DFT results

HoFe4Ga4Al4 (space group I4/mmm)
functional: DFT (PBE)
cell volume V (26 atoms): 379.6 Å³

Ba4Ca3MgSi4 (space group Pm)
functional: r2SCAN meta-GGA
cell volume V (12 atoms): 381.7 Å³

ordered SnS<sub>1.75</sub>Se<sub>0.25</sub> (space group P3m1)
functional: PET-MAD-S 1.6+D3(BJ) (machine-learned potential)
cell volume V: 279.0 Å³
number of atoms in the cell: 12

rock-salt LaSe
functional: DFT (PBE)
cell volume V (Z = 4): 227.5 Å³
volume per atom: 28.44 Å³

KTi3Si3As3 (space group Fmmm)
functional: r2SCAN meta-GGA
cell volume V: 1610 Å³
number of formula units Z: 8

layered hexagonal AlN
functional: DFT (PBE)
cell volume V (Z = 2): 39.83 Å³

ordered In<sub>0.25</sub>Ga<sub>0.5</sub>Al<sub>0.25</sub>Sb (space group Amm2)
functional: DFT (PBEsol)
cell volume V: 482.7 Å³
number of atoms in the cell: 16

Y<sub>2</sub>O<sub>3</sub> (space group R-3)
functional: r2SCAN meta-GGA
cell volume V (hexagonal axes, Z = 12): 899.4 Å³

ZnCl2 (space group Pa-3)
functional: r2SCAN meta-GGA
cell volume V: 229.2 Å³
number of atoms in the cell: 12

SiSn (space group P3m1)
functional: GFN1-xTB (tight binding)
cell volume V: 218.7 Å³
number of formula units Z: 4

PbZn<sub>4</sub>S<sub>2</sub>Se<sub>3</sub> (space group R3m)
functional: HSE06 hybrid DFT
cell volume V (hexagonal axes): 734.8 Å³
number of formula units Z: 3

La<sub>2</sub>Pd<sub>2</sub>Al<sub>3</sub>GaGe<sub>2</sub> (space group C2)
functional: DFT (PBEsol)
remark: doubtful: it relaxed to a cell whose proportions differ from the given one's by over 8%
cell volume V: 385.2 Å³
number of formula units Z: 2

rock-salt YBi
functional: r2SCAN+rVV10
cell volume V: 249.2 Å³
number of atoms in the cell: 8
volume per atom: 31.15 Å³

YScC<sub>3</sub>N<sub>6</sub> (space group Cm)
functional: DFT (PBEsol)
cell volume V (Z = 2): 255.4 Å³

PdCo<sub>2</sub>PtGe<sub>2</sub> (space group P3m1)
functional: DFT (PBEsol)
cell volume V: 79.78 Å³
number of atoms in the cell: 6

Ca<sub>3</sub>Mg<sub>3</sub>In<sub>2</sub>Ga (space group P-62m)
functional: SOGGA
cell volume V: 229.9 Å³
number of formula units Z: 1
volume per atom: 25.55 Å³

V<sub>2</sub>Al<sub>5</sub> (space group P4/mbm)
functional: PET-MAD-S 1.6 (machine-learned potential)
cell volume V (14 atoms): 215.1 Å³

AuCu (space group R-3m)
functional: DFT (PBEsol)
cell volume V (hexagonal axes): 87.06 Å³
number of formula units Z: 3

LiCuS (space group Pnma)
functional: r2SCANh
cell volume V (12 atoms): 163.7 Å³
volume per atom: 13.64 Å³

Mg<sub>3</sub>Pt<sub>3</sub>As<sub>4</sub> (space group P-43m)
functional: PET-OMat-S (machine-learned potential)
cell volume V: 216.4 Å³
number of formula units Z: 1
volume per atom: 21.64 Å³

FeIrMnAl (space group F-43m)
functional: DFT-LDA
remark: doubtful
cell volume V (16 atoms): 190.7 Å³

CrCu4 (space group I4/m)
functional: DFT (PBEsol)
cell volume V (Z = 2): 118.0 Å³

ZrTa<sub>2</sub> (space group I4/mmm)
functional: DFT (PBEsol)
cell volume V (Z = 2): 114.9 Å³
volume per atom: 19.16 Å³

Ti<sub>3</sub>V<sub>10</sub>O<sub>16</sub> (space group R-3m)
functional: r2SCANh
cell volume V (hexagonal axes): 920.5 Å³
number of formula units Z: 3
volume per atom: 10.58 Å³

Co<sub>14</sub>Al (space group P4<sub>2</sub>/mnm)
functional: r2SCAN meta-GGA
cell volume V: 330.6 Å³
number of atoms in the cell: 30
volume per atom: 11.02 Å³

In<sub>3</sub>GaTe<sub>2</sub>S<sub>2</sub> (space group Pm)
functional: r2SCAN+D3(BJ)
cell volume V: 237.7 Å³
number of formula units Z: 1

Hf<sub>2</sub>AlN (space group R-3m)
functional: HSE06 hybrid DFT
cell volume V (hexagonal axes): 188.7 Å³
number of atoms in the cell: 12
volume per atom: 15.73 Å³

NbWMoSe<sub>6</sub> (space group Cm)
functional: rVV10
cell volume V: 390.6 Å³
number of formula units Z: 2

Zr<sub>2</sub>Nb<sub>3</sub>CN<sub>4</sub> (space group Immm)
functional: DFT (PBE)
cell volume V (20 atoms): 230.7 Å³

Lu<sub>2</sub>Cu<sub>2</sub>S<sub>2</sub>TeSe (space group Cm)
functional: HSE06 hybrid DFT
cell volume V: 366.1 Å³
number of formula units Z: 2

CaAl<sub>24</sub>O<sub>36</sub> (space group Amm2)
functional: HSE06 hybrid DFT
cell volume V: 1198 Å³
number of atoms in the cell: 122

monoclinic AlNbO<sub>4</sub>
functional: r2SCAN meta-GGA
cell volume V (24 atoms): 282.2 Å³